First-principles data

DFT-r2SCAN gives orthorhombic RbPtH₂ [Cmcm, #63] a unit cell volume (Z = 4) of 322.8 Å³.
PET-OMat-S (machine-learned potential) predicts that Cr6FeCoB4 [Amm2] has a unit cell volume of 219.9 Å³, a number of atoms in the cell of 24 and a volume per atom of 9.162 Å³.
DFT-HSE06 gives tetragonal Ag₂ZnCl₄ [I-4, #82] a unit cell volume (14 atoms) of 391.5 Å³.
DFT-PBEsol predicts that tetragonal Sr₂SnMg₂Se₅ [I4mm, #107] has a unit cell volume (20 atoms) of 518.3 Å³ and a volume per atom of 25.91 Å³.
DFT-HSE06 gives tetragonal aluminum orthoniobate (AlNbO₄) [I4₁md, #109] a unit cell volume (24 atoms) of 245.8 Å³.
LAK gives orthorhombic PbSn₃Ge₄ [Amm2, #38] a unit cell volume (16 atoms) of 505.5 Å³ and a volume per atom of 31.59 Å³.
DFT-r2SCAN gives trigonal SrMg₂P₂ [P-3m1, #164] a unit cell volume of 115.8 Å³ and a number of atoms in the cell of 5.
DFT-r2SCAN predicts that orthorhombic Pd₁₄AuTe [Amm2, #38] has a unit cell volume of 497.0 Å³ and a number of formula units Z of 2.
optB88-vdW gives orthorhombic Ag₈GeS₆ [Pna2₁, #33] (remark: it relaxed far from the starting structure) a unit cell volume of 1226 Å³ and a number of atoms in the cell of 60.
r2SCANh predicts that CaMg15Sn16O48 [R3] has a unit cell volume (hexagonal axes, Z = 3) of 2714 Å³.
DFT-r2SCAN predicts that half-Heusler TiPdSn has a unit cell volume (12 atoms) of 234.8 Å³ and a volume per atom of 19.57 Å³.
DFT-PBEsol gives orthorhombic CsGeB₃O₇ [Pna2₁, #33] a unit cell volume of 661.0 Å³ and a number of atoms in the cell of 48.
DFT-PBEsol gives Ca4BiAs [I4mm] a unit cell volume of 352.4 Å³ and a number of atoms in the cell of 12.
rev-vdW-DF2 gives MoTeSe [R3m] a unit cell volume (hexagonal axes, 9 atoms) of 204.8 Å³.
MACE-MPA-0 (machine-learned potential) predicts that trigonal Mg₂CdHgSe₄ [P3m1, #156] has a unit cell volume of 230.9 Å³ and a number of atoms in the cell of 8.
DFT-r2SCAN predicts that Ni2SiO4 [Pnma] has a unit cell volume of 281.4 Å³ and a number of formula units Z of 4.